Calculated properties

## Rb2U2HfSe6 (C2/m)
r2SCAN+rVV10 results
electrons per atom (filled shells, Se 4p): 4.7
band centre from the valence band top (filled shells, Se 4p): -3.40 eV

## Sc6CuSn2 (P-62m)
r2SCAN meta-GGA results
interband ε2 (3 eV): 9.6
interband ε2 (5 eV): 7.1

## Li2RhF6 (#136)
HSE06 hybrid DFT results
theoretical least direct gap: 2.16 eV

## Ge2Sn2S3Se (#8)
HSE06 hybrid DFT results
remark: doubtful: it relaxed to a cell whose proportions differ from the given one's by over 8%
mean electron effective mass: 0.19 electron masses

## β-Tl4CrI6
r2SCAN+U+rVV10 results
energy above hull: 0.0 meV/atom
density: 6.81 g/cm³
formation energy with spin-orbit coupling: -0.623 eV/atom

## BaAsS3 (#14)
r2SCAN+rVV10 results
energy above hull: 5 meV/atom
cohesive energy: 4.08 eV/atom
density: 3.77 g/cm³

## Ag2HgSiTe2Se2 (#5), (110) face
r2SCAN+rVV10 results
surface energy: 0.40 J/m²

## SbSO3F (#11)
GW (G0W0@HSE06) results
theoretical band gap: 6.15 eV

## TaRu3 (#221)
r2SCAN meta-GGA results
remark: without LO-TO splitting
highest zone-center phonon frequency: 203 cm⁻¹

## Ge2SiO6 (P42/mnm)
AFQMC on the volume (with the RPA's size correction) results
volume by AFQMC: 8.79 Å³ per atom
correction by AFQMC to the volume: 0.1 %
bulk modulus by AFQMC: 259 GPa

## Sc5P4Se (#71), lattice fixed to that of Sc5As4Se
DFT (PBEsol) results
theoretical band gap: 0.00 eV

## 15R-ZnS, vacancy on the Zn sublattice (V_Zn), on the 3a site, fractional coordinates 0, 0, 0
HSE06 hybrid DFT results
transition level above valence band (+2/0): 0.60 eV
transition level below conduction band (+2/0): 2.82 eV
transition level above valence band (0/-1): 1.02 eV
transition level below conduction band (0/-1): 2.40 eV
transition level above valence band (-1/-2): 1.06 eV
transition level below conduction band (-1/-2): 2.36 eV

## cubic perovskite MgSnO3
r2SCAN meta-GGA results
theoretical band gap: 1.75 eV
experimental value: MgSnO3 (phase not stated): optical gap = 3.38 eV (film, direct allowed, spray-deposited from 1:1 Mg:Sn solution, annealed at 500 C, Tauc plot)

## ZnAl2GeN4 (#121), start: r²SCAN
GW (G0W0@r2SCAN) results
theoretical band gap: 4.65 eV

## HfCoP (Pnma)
PBEsol+DMFT at 600 K with a fixed double counting results
magnetic ions' share of the states at the poorer edge of the gap by DMFT, taken as 0 if there is no gap or a wide band sets it: 0.00 %

## Cd2Hg2ZnSe5 (#8)
TM results
remark: doubtful: it includes the strain energy of another functional's geometry
formation energy: -0.37 eV per atom